Simulation summary

Calculations on triclinic LiAgAs2S4 (P1, triclinic) with r2SCAN meta-GGA yield a crystallographic density Dx of 3.94 g cm⁻³, a ΔE vs. competing phases of 22 meV/atom and an atomisation energy per atom of 3.17 eV per atom.
Calculations on trigonal Cu2B2S3 (P31m, trigonal) with DFT (PBE) yield a crystallographic density Dx of 3.85 g cm⁻³, a ΔE vs. competing phases of 60 meV/atom and an atomisation energy per atom of 4.36 eV per atom.
With r2SCAN meta-GGA, we obtain for rhombohedral MgTiH4 (R-3m, rhombohedral) a crystallographic density Dx of 2.75 g cm⁻³, a ΔE vs. competing phases of 32 meV/atom and an atomisation energy per atom of 3.00 eV per atom.
Calculations on monoclinic AsSCl (P2_1/c, monoclinic) with rev-vdW-DF2 yield a crystallographic density Dx of 3.29 g cm⁻³ and a ΔE vs. competing phases of -5 meV/atom.
With r²SCAN+rVV10, we obtain for monoclinic Ag2AuSbTe3 (Cc, monoclinic) a crystallographic density Dx of 7.59 g cm⁻³, a ΔE vs. competing phases of 42 meV/atom and an atomisation energy per atom of 2.98 eV per atom.
Calculations on monoclinic Ca4MnO5 (P2_1/m, monoclinic) with r²SCAN+U yield a crystallographic density Dx of 3.72 g cm⁻³ and a ΔE vs. competing phases of 16 meV/atom.
Calculations on YCu2BS4 (I-42m) with r2SCAN meta-GGA yield a crystallographic density Dx of 4.49 g cm⁻³, a ΔE vs. competing phases of 52 meV/atom and an atomisation energy per atom of 4.71 eV per atom.
Calculations on cubic K2SiF6 (Fm-3m) with vdW-DF-cx yield a crystallographic density Dx of 2.74 g cm⁻³ and a ΔE vs. competing phases of -73 meV/atom. Experimentally, K2SiF6 (Fm-3m) has a density of 2.668 g/cm³ (hieratite, measured specific gravity).
With r²SCAN+rVV10, we obtain for orthorhombic K3La2Sb3 (Cmcm, orthorhombic) a crystallographic density Dx of 3.74 g cm⁻³, a ΔE vs. competing phases of 223 meV/atom and an atomisation energy per atom of 3.26 eV per atom.
Calculations on triclinic Li2VIO7 (P1, triclinic) with r²SCAN+U yield a crystallographic density Dx of 4.04 g cm⁻³ and a ΔE vs. competing phases of 48 meV/atom.
With r2SCAN meta-GGA, we obtain for orthorhombic YCuTe2 (Pnma, orthorhombic) a crystallographic density Dx of 5.95 g cm⁻³, a ΔE vs. competing phases of 33 meV/atom and an atomisation energy per atom of 4.19 eV per atom.
With r²SCAN+D4, we obtain for orthorhombic AgBiSe2 (Pnma, orthorhombic) a crystallographic density Dx of 7.12 g cm⁻³ and a ΔE vs. competing phases of 50 meV/atom. Experimentally, AgBiSe2 (room-temperature phase, hexagonal, P-3m1) has a density of 7.94 g/cm³ (298 K, X-ray).